First-principles data

## TiNbMn2 (P4/mmm), on the lattice of HfNbMn2
r2SCAN results
remark: doubtful
total magnetic moment per atom: 0.65 Bohr magnetons per atom

## half-Heusler VRuSb (F-43m)
r2SCAN+rVV10 results
total magnetic moment per atom: 0.00 Bohr magnetons per atom

## triclinic ordered Mg<sub>0.6</sub>Cd<sub>0.4</sub>BeTe<sub>2</sub> (P1)
r2SCAN+rVV10 results
total magnetic moment per atom: 0.00 Bohr magnetons per atom

## rhombohedral CuInXeBr<sub>4</sub> (R3c)
r2SCAN+rVV10 results
total magnetic moment per atom: 0.00 Bohr magnetons per atom

## Sr2BeO3 (Cmce)
r2SCAN+rVV10 results
total magnetic moment per atom: 0.00 Bohr magnetons per atom

## CuAu-I ordered In<sub>0.5</sub>Ga<sub>0.5</sub>As
HSEsol results
total magnetic moment per atom: 0.00 Bohr magnetons per atom

## monoclinic LaTcO<sub>5</sub> (Cc)
r2SCAN results
total magnetic moment per atom: 0.00 Bohr magnetons per atom

## rhombohedral Sc<sub>4</sub>Co<sub>2</sub>NiGa (R-3m)
r2SCAN results
total magnetic moment per atom: 0.22 Bohr magnetons per atom

## rhombohedral KNdS<sub>2</sub> (R-3m)
HISS results
total magnetic moment per atom: 0.75 Bohr magnetons per atom

## Co3VSe2S2 (Cmm2)
r2SCAN results
total magnetic moment per atom: 0.00 Bohr magnetons per atom

## orthorhombic CoAu<sub>2</sub>Zn<sub>8</sub> (Immm)
r2SCAN results
total magnetic moment per atom: 0.00 Bohr magnetons per atom

## rhombohedral RbEuS<sub>2</sub> (R-3m)
HSE06 results
total magnetic moment per atom: 1.50 Bohr magnetons per atom

## Ga4V2O11 (P21/c)
r2SCAN results
total magnetic moment per atom: 0.00 Bohr magnetons per atom

## tetragonal FeNiCu<sub>2</sub> (P4mm)
HSE06 results
total magnetic moment per atom: 0.92 Bohr magnetons per atom

## MnRaN2 (Cmce)
r2SCAN results
total magnetic moment per atom: 0.00 Bohr magnetons per atom

## trigonal TaMn<sub>3</sub>Ge<sub>2</sub>C<sub>2</sub> (P3m1)
r2SCAN results
total magnetic moment per atom: 0.81 Bohr magnetons per atom

## GaRuSbO6 (P42nm)
r2SCAN results
total magnetic moment per atom: 0.00 Bohr magnetons per atom

## triclinic CrPtF<sub>6</sub> (P-1), AFM, alternating (001) planes
HSE06 results
total magnetic moment per atom: 0.12 Bohr magnetons per atom

## rhombohedral neodymium orthoferrite (NdFeO<sub>3</sub>) (R-3c)
r2SCAN+U results
remark: 4f moments left out
total magnetic moment per atom: 0.00 Bohr magnetons per atom

## orthorhombic MnFeCo<sub>3</sub>Ni<sub>3</sub> (Cccm), -2% isotropic strain within the (001) plane
r2SCAN results
total magnetic moment per atom: 1.74 Bohr magnetons per atom

## rhombohedral NbSi<sub>2</sub>P<sub>4</sub> (R3m)
optB86b-vdW results
total magnetic moment per atom: 0.00 Bohr magnetons per atom

## monoclinic Ba<sub>2</sub>Zn<sub>3</sub>Ga<sub>2</sub> (C2/m)
r2SCAN results
total magnetic moment per atom: 0.06 Bohr magnetons per atom

## cubic La<sub>12</sub>SnSi<sub>6</sub> (Im-3)
r2SCAN results
total magnetic moment per atom: 0.00 Bohr magnetons per atom

## tetragonal cerium vanadate (CeVO<sub>4</sub>) (I4<sub>1</sub>/amd)
BLYP results
total magnetic moment per atom: 0.17 Bohr magnetons per atom